Calculations on tetragonal Pb₂SnO₄ in I4/mmm (at 3 GPa) with AM05 (remark: doubtful) yield an orientationally averaged effective hole mass (harmonic average) of 0.658 m₀. With DFT (PBEsol), we obtain for monoclinic SrCuInS₃ in P2₁/m (remark: doubtful) an orientationally averaged effective hole mass (harmonic average) of 1.038 m₀. Calculations on Cs2ScInTe4 in C2 with DFT-LDA yield an orientationally averaged effective hole mass (harmonic average) of 0.819 m₀. Calculations on MgPb2SnSeS3 in Pm with BLYP yield an orientationally averaged effective hole mass (harmonic average) of 0.372 m₀. With DFT (PBEsol), we obtain for monoclinic Zn₄S₂SeTe in Pm (-1.6% biaxial strain in the (001) plane) an orientationally averaged effective hole mass (harmonic average) of 0.281 m₀, a strain energy of 4.263 meV per atom and an average in-plane normal stress (+ tensile, − compressive) of -1.953 GPa. Calculations on an atomically thin sheet of In₃GaTe₄ (-1.5% uniaxial strain along a shortest lattice vector) with DFT-LDA yield an orientationally averaged effective hole mass (harmonic average) of 2.587 m₀. Calculations on rhombohedral YInS₂ in R3̄m with DFT (PBEsol) yield an orientationally averaged effective hole mass (harmonic average) of 0.270 m₀, a modulus of rigidity (Hill average) of 27.61 GPa, a Young's modulus (Voigt–Reuss–Hill average) of 69.54 GPa, an elastic stiffness coefficient c11 of 86.19 GPa and an elastic stiffness coefficient c12 of 23.15 GPa. With DFT (PBEsol), we obtain for orthorhombic SrCaTiO₄ in Cmcm (on the lattice of SrCaGeO4) (remark: doubtful) an orientationally averaged effective hole mass (harmonic average) of 1.335 m₀. Calculations on CaIrO3-type MgGeO₃ (+0.5% biaxial strain in the (001) plane) with optB88-vdW (remark: doubtful) yield an orientationally averaged effective hole mass (harmonic average) of 1.721 m₀. Calculations on rhombohedral Ba₂SrV₂O₈ in R3̄m with revTPSS yield an orientationally averaged effective hole mass (harmonic average) of 2.427 m₀. Calculations on rhombohedral Te₂As₂Se in R3̄m with r2SCAN+D3(BJ) (remark: doubtful) yield an orientationally averaged effective hole mass (harmonic average) of 0.247 m₀. Calculations on rhombohedral Rb₂KAu₃Bi₂ in R3̄m (+1.5% shear strain between [0001] and [11-20]) with r2SCAN meta-GGA (remark: doubtful) yield an orientationally averaged effective hole mass (harmonic average) of 0.404 m₀. Calculations on trigonal Cd₃Zn₃Se₅Te in P3m1 with DFT (PBEsol) (remark: doubtful: two programs disagree under PBEsol) yield an orientationally averaged effective hole mass (harmonic average) of 0.314 m₀. With r2SCAN meta-GGA, we obtain for wurtz-stannite AgCd₂GaS₄ (-2.4% uniaxial strain along [001]) an orientationally averaged effective hole mass (harmonic average) of 0.530 m₀, a strain energy of 3.237 meV per atom and a uniaxial stress (tension positive) of -1.709 GPa. Calculations on tetragonal Al₄NAs₂P in I4̄ with DFT-LDA (remark: doubtful) yield an orientationally averaged effective hole mass (harmonic average) of 1.017 m₀. Calculations on SrPtF6 in Fm-3m (+4.5% biaxial strain in the (001) plane, other dimensions held) with DFT-LDA (remark: doubtful) yield an orientationally averaged effective hole mass (harmonic average) of 7.518 m₀. Calculations on monoclinic Mo₃S₃Se₂Te in Cm with DFT-LDA yield an orientationally averaged effective hole mass (harmonic average) of 0.947 m₀. Calculations on orthorhombic C₆H₅I₂N in P2₁2₁2₁ with rVV10 yield an orientationally averaged effective hole mass (harmonic average) of 3.622 m₀. Calculations on rhombohedral Cs₃Rb₂CuBiSb in R3m with revTPSS (remark: doubtful) yield an orientationally averaged effective hole mass (harmonic average) of 1.107 m₀. Calculations on Cd5ZnS4Se2 in Pmm2 with DFT (PBEsol) yield an orientationally averaged effective hole mass (harmonic average) of 0.236 m₀. With r2SCAN meta-GGA, we obtain for tetragonal AgCuZnSiS₄ in I4̄ an orientationally averaged effective hole mass (harmonic average) of 0.594 m₀. Calculations on triclinic H₄MgCdO₄ in P1 with r2SCAN+D3(BJ)-ATM (remark: doubtful) yield an orientationally averaged effective hole mass (harmonic average) of 1.250 m₀. With TASK, we obtain for K2Cd2STe2 in C2/m an orientationally averaged effective hole mass (harmonic average) of 0.682 m₀. With DFT (PBEsol), we obtain for triclinic Rb₂AuI₃Br₂ in P1̄ (remark: doubtful: the gap is so narrow that the bands may be inverted) an orientationally averaged effective hole mass (harmonic average) of 0.076 m₀.